amorphous nickel-titanium-phosphorus alloy (63 at.% Ni, 21 at.% Ti and 16 at.% P) was studied in r2SCAN meta-GGA (remark: a learned potential made the glass), where its vibrational entropy S_vib at 300 K equals 3.45 k_B per atom and its zero-point energy equals 39.4 meV/atom.
Within r2SCAN meta-GGA, BaLaCo4P4 [P4/mmm] is found to have an energy above the convex hull of 6 meV/atom, a cohesive energy (E_coh) of 4.77 eV atom⁻¹, an electronic DOS g(EF) of 0.46 per eV per atom, a γ_bare of 10.9 mJ/(mol K²) and a ρ_calc of 6.23 g/cc.
HfTi3Fe2 [P4/mmm] was studied in r2SCAN meta-GGA, where its energy above the convex hull equals 67 meV/atom, its cohesive energy (E_coh) equals 5.05 eV atom⁻¹, its electronic DOS g(EF) equals 0.89 per eV per atom, its γ_bare equals 12.54 mJ/(mol K²), its ρ_calc equals 7.80 g/cc and its formation energy E_f calculated with spin–orbit coupling (SOC) equals -0.092 eV atom⁻¹.
Ti2Ir2Sn [P4/mbm] was studied in r2SCAN meta-GGA, where its energy above the convex hull equals 62 meV/atom, its cohesive energy (E_coh) equals 6.13 eV atom⁻¹, its electronic DOS g(EF) equals 0.17 per eV per atom, its γ_bare equals 2.05 mJ/(mol K²), its ρ_calc equals 12 g/cc and its formation energy E_f calculated with spin–orbit coupling (SOC) equals -0.746 eV atom⁻¹.
MgTaPdAu [P4mm] was studied in PBEsol+DMFT, where its electronic specific heat coefficient equals 5.596 mJ/(mol K²).
BiSb2Te4 [R-3m] was studied in r2SCAN+rVV10, where its energy above the convex hull equals 78 meV/atom, its cohesive energy (E_coh) equals 2.69 eV atom⁻¹, its electronic DOS g(EF) equals 0.49 per eV per atom, its γ_bare equals 8.12 mJ/(mol K²), its ρ_calc equals 6.96 g/cc and its formation energy E_f calculated with spin–orbit coupling (SOC) equals -0.096 eV atom⁻¹.
Within r2SCAN, harmonic, at constant volume, Be7SiN6 [Pmm2] is found to have a lattice specific heat at 298 K in the harmonic approximation (r2SCAN) of 175 J/(mol K).
When YbCuAl (P-62m) is measured, the Sommerfeld coefficient is 260.1 mJ/(mol K²). Within r2SCAN meta-GGA, YbCuAl [P-62m] is found to have a λ of 0.24, a proportion of the total e-ph coupling strength λ carried by the three lowest-lying branches of 21 %, a critical temperature for superconductivity of 0.00 K, a superconducting Tc from anisotropic theory of 0.00 K, an electronic heat capacity coefficient renormalised by electron-phonon coupling of 8.6 mJ/(K² mol of formula units) and a Fermi-level density of states g(EF) summed over spin of 0.98 per eV per atom.
Mo2Si [I4/mcm] was studied in r2SCAN meta-GGA, where its energy above the convex hull equals 61 meV/atom, its cohesive energy (E_coh) equals 5.62 eV atom⁻¹, its electronic DOS g(EF) equals 0.72 per eV per atom, its γ_bare equals 5.10 mJ/(mol K²) and its ρ_calc equals 8.44 g/cc.
Rb3Ag2CrCl9 [P-3m1] was studied in r2SCAN+U+rVV10, where its energy above the convex hull equals 14 meV/atom, its electronic DOS g(EF) equals 0.14 per eV per atom, its γ_bare equals 5.0 mJ/(mol K²) and its ρ_calc equals 3.66 g/cc.
Within r2SCAN+rVV10, Ba4SbAs2 [I-42d] is found to have an energy above the convex hull of 53 meV/atom, a cohesive energy (E_coh) of 3.84 eV atom⁻¹, an electronic DOS g(EF) of 1.14 per eV per atom, a γ_bare of 18.90 mJ/(mol K²), a ρ_calc of 5.30 g/cc and a formation energy E_f calculated with spin–orbit coupling (SOC) of -1.302 eV atom⁻¹.
Within r2SCAN meta-GGA, Ti6MnCo5 [Immm] is found to have an energy above the convex hull of 1 meV/atom, a cohesive energy (E_coh) of 4.95 eV atom⁻¹, an electronic DOS g(EF) of 0.55 per eV per atom, a γ_bare of 15.7 mJ/(mol K²) and a ρ_calc of 6.66 g/cc.
Within r2SCAN meta-GGA, amorphous Fe55Co34Ta11 (remark: a learned potential made the glass; some cells are partly ordered) is found to have a vibrational entropy S_vib at 300 K of 3.68 k_B per atom and a zero-point energy of 35.4 meV/atom.
The (0 1 0) surface plane of Ni5Si [Cmmm] (film thickness 5.1 Å) was studied in PBEsol+DMFT, where its electronic specific heat coefficient equals 58.308 mJ/(mol K²).
MnCr2Se6 [C2/m] was studied in r2SCAN+rVV10, where its heat capacity at constant volume (50 K) equals 65.7 J/(mol K), its heat capacity at constant volume (100 K) equals 144.9 J/(mol K), its heat capacity at constant volume (200 K) equals 198.0 J/(mol K), its heat capacity at constant volume (298 K) equals 211.5 J/(mol K), its heat capacity at constant volume (600 K) equals 221.4 J/(mol K) and its heat capacity at constant volume (1000 K) equals 223.2 J/(mol K).
Within r2SCAN+U, MgMo2O2(PO4)2 [P-1] is found to have a heat capacity at constant volume (50 K) of 27 J/(mol K), a heat capacity at constant volume (100 K) of 90 J/(mol K), a heat capacity at constant volume (200 K) of 190 J/(mol K), a heat capacity at constant volume (298 K) of 249 J/(mol K), a heat capacity at constant volume (600 K) of 327 J/(mol K) and a heat capacity at constant volume (1000 K) of 356 J/(mol K).
Within PBEsol+DMFT, Ni2In3Bi [Fmm2] is found to have an electronic specific heat coefficient of 8.352 mJ/(mol K²).
Sc2CoAl8 [P4/mmm] was studied in r2SCAN meta-GGA, where its energy above the convex hull equals 0.0 meV/atom, its cohesive energy (E_coh) equals 4.25 eV atom⁻¹, its electronic DOS g(EF) equals 0.32 per eV per atom, its γ_bare equals 8.2 mJ/(mol K²) and its ρ_calc equals 3.37 g/cc.
Within r2SCAN meta-GGA, YNiB4 [Pbam] is found to have an energy above the convex hull of 63 meV/atom, a cohesive energy (E_coh) of 6.16 eV atom⁻¹, an electronic DOS g(EF) of 0.29 per eV per atom, a γ_bare of 4.02 mJ/(mol K²) and a ρ_calc of 5.50 g/cc.
Mg4RhPd2Ag [R-3m] was studied in r2SCAN meta-GGA, where its energy above the convex hull equals 29 meV/atom, its cohesive energy (E_coh) equals 3.45 eV atom⁻¹, its electronic DOS g(EF) equals 0.43 per eV per atom, its γ_bare equals 8.00 mJ/(mol K²) and its ρ_calc equals 6.79 g/cc.
SrZn5 [Pnma] was studied in r2SCAN meta-GGA, where its energy above the convex hull equals 0.0 meV/atom, its cohesive energy (E_coh) equals 1.79 eV atom⁻¹, its electronic DOS g(EF) equals 0.39 per eV per atom, its γ_bare equals 5.46 mJ/(mol K²) and its ρ_calc equals 6.13 g/cc.
Nb3Ru [Fm-3m] was studied in DFT (PBEsol), where its lowest ω_opt(Γ) (< 0 if imaginary) equals 198.9 1/cm, its isotropically averaged linear thermal expansion coefficient (TEC) at 300 K equals 6.150 ppm/K, its thermodynamic Grüneisen parameter γth at 300 K equals 1.714, its constant-pressure heat capacity at 300 K equals 95.60 J/(mol K) and its entropy S at T = 298.15 K equals 119.24 J/(mol K).
HfTi4N [C2/c] was studied in r2SCAN meta-GGA, where its energy above the convex hull equals 50 meV/atom, its cohesive energy (E_coh) equals 5.68 eV atom⁻¹, its electronic DOS g(EF) equals 0.60 per eV per atom, its γ_bare equals 8.46 mJ/(mol K²), its ρ_calc equals 6.72 g/cc and its formation energy E_f calculated with spin–orbit coupling (SOC) equals -0.697 eV atom⁻¹.
Ti4C3N [R-3m] was studied in r2SCAN meta-GGA, where its vibrational contribution to the entropy at 50 K equals 1.6 J/(mol K), its vibrational contribution to the entropy at 100 K equals 12.8 J/(mol K), its vibrational contribution to the entropy at 200 K equals 56.0 J/(mol K), its vibrational contribution to the entropy at 298 K equals 103.2 J/(mol K), its vibrational contribution to the entropy at 600 K equals 216.8 J/(mol K) and its vibrational contribution to the entropy at 1000 K equals 312.8 J/(mol K).
Within r2SCAN meta-GGA, AgGe2SiP4 [Fmm2] is found to have an energy above the convex hull of 72 meV/atom, a cohesive energy (E_coh) of 3.62 eV atom⁻¹, an electronic DOS g(EF) of 0.17 per eV per atom, a γ_bare of 3.12 mJ/(mol K²) and a ρ_calc of 4.14 g/cc.
Y2CoAuC [Cmmm] was studied in PBEsol+DMFT, where its electronic specific heat coefficient equals 6.110 mJ/(mol K²).
Within r2SCAN meta-GGA, InSn3 [I4/mmm] is found to have an energy above the convex hull of 171 meV/atom, a cohesive energy (E_coh) of 2.87 eV atom⁻¹, an electronic DOS g(EF) of 0.42 per eV per atom, a γ_bare of 3.96 mJ/(mol K²), a ρ_calc of 7.23 g/cc and a formation energy E_f calculated with spin–orbit coupling (SOC) of 0.176 eV atom⁻¹.
MgZnSi [F-43m] was studied in r2SCAN meta-GGA, where its energy above the convex hull equals 80 meV/atom, its cohesive energy (E_coh) equals 2.67 eV atom⁻¹, its electronic DOS g(EF) equals 0.09 per eV per atom, its γ_bare equals 0.63 mJ/(mol K²) and its ρ_calc equals 3.51 g/cc.
Within r2SCAN meta-GGA, LaCeTh2N4 [P2/m] is found to have an energy above the convex hull of 6 meV/atom, a cohesive energy (E_coh) of 6.58 eV atom⁻¹, an electronic DOS g(EF) of 0.41 per eV per atom, a γ_bare of 7.68 mJ/(mol K²), a ρ_calc of 9.45 g/cc and a formation energy E_f calculated with spin–orbit coupling (SOC) of -1.710 eV atom⁻¹.
ZrVGe [I4/mmm] was studied in r2SCAN meta-GGA, where its energy above the convex hull equals 0.0 meV/atom, its cohesive energy (E_coh) equals 5.50 eV atom⁻¹, its electronic DOS g(EF) equals 0.34 per eV per atom, its γ_bare equals 2.40 mJ/(mol K²) and its ρ_calc equals 6.94 g/cc.
Nd3GaO6 [Cmc2_1] was studied in r2SCAN meta-GGA, where its heat capacity at constant volume (50 K) equals 36 J/(mol K), its heat capacity at constant volume (100 K) equals 92 J/(mol K), its heat capacity at constant volume (200 K) equals 166 J/(mol K), its heat capacity at constant volume (298 K) equals 202 J/(mol K), its heat capacity at constant volume (600 K) equals 235 J/(mol K) and its heat capacity at constant volume (1000 K) equals 244 J/(mol K).
As measured, Nb2Be17 (R-3m) has a density of 3.28 g/cm³ (hexagonal, theoretical density). Within r2SCAN meta-GGA, Nb2Be17 [R-3m] is found to have an energy above the convex hull of 0.0 meV/atom, a cohesive energy (E_coh) of 4.29 eV atom⁻¹, an electronic DOS g(EF) of 0.20 per eV per atom, a γ_bare of 9.1 mJ/(mol K²) and a ρ_calc of 3.35 g/cc.